With r²SCAN, we obtain for monoclinic Ni3Ru2Pt4 (space group C2/m) an enthalpy of formation of 0.00 eV per atom. With GGA-PBEsol, we obtain for Mg3CdS3Se (space group Cm) an enthalpy of formation of -1.18 eV per atom. With BEEF-vdW, we obtain for orthorhombic Fr2CsRbPt2H4 (space group Amm2) an enthalpy of formation of -0.28 eV per atom. With r2SCAN+rVV10, we obtain for monoclinic Ba6PTe2I3 (space group C2/m) an enthalpy of formation of -1.83 eV per atom. Calculations on monoclinic SrF3 (space group P21/m) with r²SCAN yield an enthalpy of formation of -3.14 eV per atom. With GGA-PBEsol, we obtain for rhombohedral CdGaAsSe (space group R3m) an enthalpy of formation of -0.41 eV per atom. With revTPSS, we obtain for trigonal Ga2BAs3 (space group P3m1) (remark: doubtful: it includes the strain energy of another functional's geometry) an enthalpy of formation of -0.03 eV per atom. Calculations on W2IrCo (space group P4/mmm) with LDA yield an enthalpy of formation of -0.14 eV per atom. Calculations on tetragonal ScFePt6 (space group P4/mmm) with r²SCAN yield an enthalpy of formation of -0.70 eV per atom. Calculations on cubic VMo3 (space group Fm-3m) with GGA-PBEsol yield an enthalpy of formation of -0.10 eV per atom. With r²SCAN, we obtain for tetragonal La2Pd2Au (space group P4/mbm) an enthalpy of formation of -0.87 eV per atom. With r2SCAN+rVV10, we obtain for monoclinic Ag2PtI5 (space group Cm) an enthalpy of formation of -0.20 eV per atom. With r²SCAN, we obtain for orthorhombic YPt5Ge2 (space group Immm) an enthalpy of formation of -0.74 eV per atom. With r²SCAN, we obtain for tetragonal La2RhGa8 (space group P4/mmm) an enthalpy of formation of -0.55 eV per atom. Calculations on cubic Co7Ag (space group Fm-3m) with r2SCAN+rVV10 yield an enthalpy of formation of 0.21 eV per atom. Calculations on monoclinic Ca2ScMoO6 (space group C2/m) with r2SCAN+U yield an enthalpy of formation of -3.10 eV per atom. Calculations on tetragonal MgZr2Ag (space group P4mm) with r²SCAN yield an enthalpy of formation of -0.10 eV per atom. With r²SCAN, we obtain for A15 Mo3Al an enthalpy of formation of -0.26 eV per atom. Calculations on delafossite CuCoO2 (space group R-3m) with r2SCAN+U yield an enthalpy of formation of -1.05 eV per atom. Calculations on HfAg (space group P4/nmm) with HSE yield an enthalpy of formation of -0.10 eV per atom. Calculations on monoclinic Ni2RhIr2 (space group C2/m) with r²SCAN yield an enthalpy of formation of 0.01 eV per atom. With r²SCAN, we obtain for Sc3AsSe2 (space group Immm) an enthalpy of formation of -1.78 eV per atom. With r2SCAN+U, we obtain for orthorhombic MnGaF5 (space group Immm) an enthalpy of formation of -2.91 eV per atom. As measured, CaBr2 (Pnnm) has a formation enthalpy of -682.8 kJ/mol, or -2.359 eV/atom. Calculations on CaCl2-type CaBr2 (space group Pnnm) with vdW-DF3-opt2 yield an enthalpy of formation of -2.09 eV per atom. With r²SCAN, we obtain for orthorhombic Y5Au2Si2 (space group Cmce) an enthalpy of formation of -0.84 eV per atom. Calculations on cubic HfAgZn2 (space group Fm-3m) with PET-OMat-S (machine-learned potential) yield an enthalpy of formation of -0.10 eV per atom. Calculations on rhombohedral LiCdTeI (space group R3m) with PBEsol+D3(BJ) yield an enthalpy of formation of -0.83 eV per atom. Calculations on tetragonal AuAlS2 (space group I-42d) with MS0 yield an enthalpy of formation of -0.64 eV per atom. With r²SCAN, we obtain for orthorhombic FePd2Cu5 (space group Pbam) an enthalpy of formation of -0.06 eV per atom. With r²SCAN, we obtain for BaCa2WN4 (space group Pbca) an enthalpy of formation of -1.25 eV per atom. Calculations on Li4Co3Ti3Sn2O16 (space group Cm) with r2SCAN+U yield an enthalpy of formation of -2.27 eV per atom. Calculations on Pt3Cu4Au (space group I4/mmm) with r²SCAN yield an enthalpy of formation of -0.15 eV per atom.